We ran DFT (r2SCAN) on Ta4AlSiC2 [P-6m2] and found that its intraband plasma frequency is 4.25 eV, its √⟨v_F²⟩ is 5.90 ×10⁵ m/s, its ρ0λ product is 18.0 ×10⁻¹⁶ Ω m², its min. plasma freq. is 1.53 eV, its max. plasma freq. is 5.09 eV and its product of resistivity and electron mean free path along the most favourable axis is 12.6 ×10⁻¹⁶ Ω m².
We ran DFT (r2SCAN) on Ca2Ir4ZnGa3 [P-4m2] and found that its intraband plasma frequency is 3.36 eV, its √⟨v_F²⟩ is 4.62 ×10⁵ m/s, its ρ0λ product is 22.3 ×10⁻¹⁶ Ω m², its min. plasma freq. is 2.33 eV, its max. plasma freq. is 3.78 eV and its product of resistivity and electron mean free path along the most favourable axis is 18.2 ×10⁻¹⁶ Ω m².
When Sc3HfZr4 [Pmm2] is calculated with DFT (r2SCAN), the intraband plasma frequency is 3.09 eV, the √⟨v_F²⟩ is 2.79 ×10⁵ m/s, the ρ0λ product is 15.4 ×10⁻¹⁶ Ω m², the min. plasma freq. is 2.38 eV, the max. plasma freq. is 3.82 eV and the product of resistivity and electron mean free path along the most favourable axis is 10.8 ×10⁻¹⁶ Ω m².
When La2Au2SnSi [P3m1] is calculated with DFT (r2SCAN), the intraband plasma frequency is 1.79 eV, the √⟨v_F²⟩ is 3.03 ×10⁵ m/s, the ρ0λ product is 56.5 ×10⁻¹⁶ Ω m², the min. plasma freq. is 0.87 eV, the max. plasma freq. is 2.10 eV and the product of resistivity and electron mean free path along the most favourable axis is 43.4 ×10⁻¹⁶ Ω m².
When CrB4 [Pnnm] is calculated with DFT (r2SCAN), the intraband plasma frequency is 2.18 eV, the √⟨v_F²⟩ is 4.34 ×10⁵ m/s, the ρ0λ product is 47.3 ×10⁻¹⁶ Ω m², the min. plasma freq. is 1.26 eV, the max. plasma freq. is 2.77 eV and the product of resistivity and electron mean free path along the most favourable axis is 32.3 ×10⁻¹⁶ Ω m².
We ran DFT (r2SCAN) on Na3CoMn3S8 [R-3m] and found that its intraband plasma frequency is 1.90 eV, its √⟨v_F²⟩ is 2.78 ×10⁵ m/s, its ρ0λ product is 41.3 ×10⁻¹⁶ Ω m², its min. plasma freq. is 0.91 eV, its max. plasma freq. is 2.24 eV and its product of resistivity and electron mean free path along the most favourable axis is 30.5 ×10⁻¹⁶ Ω m².
We ran DFT (r2SCAN) on Ba2Au17 [R-3m] and found that its intraband plasma frequency is 3.50 eV, its √⟨v_F²⟩ is 7.22 ×10⁵ m/s, its ρ0λ product is 31.1 ×10⁻¹⁶ Ω m², its min. plasma freq. is 2.93 eV, its max. plasma freq. is 4.43 eV and its product of resistivity and electron mean free path along the most favourable axis is 21.3 ×10⁻¹⁶ Ω m².
When Ni3Rh8 [C2/m] is calculated with DFT (r2SCAN), the intraband plasma frequency is 3.25 eV, the √⟨v_F²⟩ is 2.07 ×10⁵ m/s, the ρ0λ product is 10.6 ×10⁻¹⁶ Ω m², the min. plasma freq. is 3.14 eV, the max. plasma freq. is 3.33 eV and the product of resistivity and electron mean free path along the most favourable axis is 10.2 ×10⁻¹⁶ Ω m².
We ran DFT (r2SCAN) on Ho3Ag4Sn4 [Immm] and found that its intraband plasma frequency is 2.98 eV, its √⟨v_F²⟩ is 6.15 ×10⁵ m/s, its ρ0λ product is 37.1 ×10⁻¹⁶ Ω m², its min. plasma freq. is 2.16 eV, its max. plasma freq. is 3.70 eV and its product of resistivity and electron mean free path along the most favourable axis is 26.7 ×10⁻¹⁶ Ω m².
We ran DFT (r2SCAN) on ScHf6N8 [Fm-3m] and found that its intraband plasma frequency is 5.43 eV, its √⟨v_F²⟩ is 10.1 ×10⁵ m/s and its ρ0λ product is 17.6 ×10⁻¹⁶ Ω m².
When V3Al [P21/m] is calculated with DFT (r2SCAN), the intraband plasma frequency is 2.03 eV, the √⟨v_F²⟩ is 1.69 ×10⁵ m/s, the ρ0λ product is 22.1 ×10⁻¹⁶ Ω m², the min. plasma freq. is 1.62 eV, the max. plasma freq. is 2.42 eV and the product of resistivity and electron mean free path along the most favourable axis is 16.7 ×10⁻¹⁶ Ω m².
When NaCl-type ZrAs is calculated with DFT (r2SCAN), the intraband plasma frequency is 6.12 eV, the √⟨v_F²⟩ is 7.54 ×10⁵ m/s and the ρ0λ product is 10.2 ×10⁻¹⁶ Ω m².
When La2MgAu4Sn [P-3m1] is calculated with DFT (r2SCAN), the intraband plasma frequency is 3.84 eV, the √⟨v_F²⟩ is 3.95 ×10⁵ m/s, the ρ0λ product is 15.5 ×10⁻¹⁶ Ω m², the min. plasma freq. is 3.21 eV, the max. plasma freq. is 4.12 eV and the product of resistivity and electron mean free path along the most favourable axis is 14.1 ×10⁻¹⁶ Ω m².
When Ta2RhAu [P4mm] is calculated with DFT (r2SCAN), the intraband plasma frequency is 4.25 eV, the √⟨v_F²⟩ is 4.74 ×10⁵ m/s, the ρ0λ product is 13.6 ×10⁻¹⁶ Ω m², the min. plasma freq. is 2.63 eV, the max. plasma freq. is 4.86 eV and the product of resistivity and electron mean free path along the most favourable axis is 10.5 ×10⁻¹⁶ Ω m².
We ran DFT (r2SCAN) on ordered Li2Mg0.5Zn0.5Pt [P-4m2] and found that its intraband plasma frequency is 5.18 eV, its √⟨v_F²⟩ is 7.45 ×10⁵ m/s, its ρ0λ product is 14.9 ×10⁻¹⁶ Ω m², its min. plasma freq. is 4.90 eV, its max. plasma freq. is 5.31 eV and its product of resistivity and electron mean free path along the most favourable axis is 14.2 ×10⁻¹⁶ Ω m².
We ran DFT (r2SCAN) on TiPd3In [C2/m] and found that its intraband plasma frequency is 3.04 eV, its √⟨v_F²⟩ is 3.93 ×10⁵ m/s, its ρ0λ product is 22.3 ×10⁻¹⁶ Ω m², its min. plasma freq. is 2.46 eV, its max. plasma freq. is 3.36 eV and its product of resistivity and electron mean free path along the most favourable axis is 17.3 ×10⁻¹⁶ Ω m².
When Pd2PtSn [P4/mmm] is calculated with DFT (r2SCAN), the intraband plasma frequency is 1.91 eV, the √⟨v_F²⟩ is 3.38 ×10⁵ m/s, the ρ0λ product is 48.9 ×10⁻¹⁶ Ω m², the min. plasma freq. is 1.84 eV, the max. plasma freq. is 2.05 eV and the product of resistivity and electron mean free path along the most favourable axis is 38.7 ×10⁻¹⁶ Ω m².
When Mg6InGa6 [Immm] is calculated with DFT (r2SCAN), the intraband plasma frequency is 7.24 eV, the √⟨v_F²⟩ is 10.1 ×10⁵ m/s, the ρ0λ product is 10.2 ×10⁻¹⁶ Ω m², the min. plasma freq. is 5.75 eV, the max. plasma freq. is 8.05 eV and the product of resistivity and electron mean free path along the most favourable axis is 8.70 ×10⁻¹⁶ Ω m².
When C12H16AuS8 [P1] is calculated with r2SCAN+rVV10, the intraband plasma frequency is 1.14 eV, the √⟨v_F²⟩ is 2.14 ×10⁵ m/s, the ρ0λ product is 84.2 ×10⁻¹⁶ Ω m², the min. plasma freq. is 0.61 eV, the max. plasma freq. is 1.55 eV and the product of resistivity and electron mean free path along the most favourable axis is 50.9 ×10⁻¹⁶ Ω m².
When SrRu4P3 [P4/mmm] is calculated with DFT (r2SCAN), the intraband plasma frequency is 4.14 eV, the √⟨v_F²⟩ is 4.13 ×10⁵ m/s, the ρ0λ product is 13.5 ×10⁻¹⁶ Ω m², the min. plasma freq. is 2.62 eV, the max. plasma freq. is 4.72 eV and the product of resistivity and electron mean free path along the most favourable axis is 10.5 ×10⁻¹⁶ Ω m².
When Y2Co5GaB2 [P4/mbm] is calculated with DFT (r2SCAN), the intraband plasma frequency is 1.79 eV, the √⟨v_F²⟩ is 2.24 ×10⁵ m/s, the ρ0λ product is 38.1 ×10⁻¹⁶ Ω m², the min. plasma freq. is 1.51 eV, the max. plasma freq. is 2.26 eV and the product of resistivity and electron mean free path along the most favourable axis is 25.1 ×10⁻¹⁶ Ω m².
When Ca2CoFeO6 [P-1] is calculated with r2SCAN+U, the intraband plasma frequency is 1.08 eV, the √⟨v_F²⟩ is 3.54 ×10⁵ m/s, the ρ0λ product is 162 ×10⁻¹⁶ Ω m², the min. plasma freq. is 0.55 eV, the max. plasma freq. is 1.63 eV and the product of resistivity and electron mean free path along the most favourable axis is 77.7 ×10⁻¹⁶ Ω m².
We ran DFT (r2SCAN) on TiTa3B8 [P6/mmm] and found that its intraband plasma frequency is 7.15 eV, its √⟨v_F²⟩ is 8.40 ×10⁵ m/s, its ρ0λ product is 8.41 ×10⁻¹⁶ Ω m², its min. plasma freq. is 6.19 eV, its max. plasma freq. is 7.59 eV and its product of resistivity and electron mean free path along the most favourable axis is 7.55 ×10⁻¹⁶ Ω m².
When ordered Sr1.5Ca0.5Pt [C2/m] is calculated with DFT (r2SCAN), the intraband plasma frequency is 2.01 eV, the √⟨v_F²⟩ is 4.07 ×10⁵ m/s, the ρ0λ product is 52.0 ×10⁻¹⁶ Ω m², the min. plasma freq. is 1.83 eV, the max. plasma freq. is 2.12 eV and the product of resistivity and electron mean free path along the most favourable axis is 48.3 ×10⁻¹⁶ Ω m².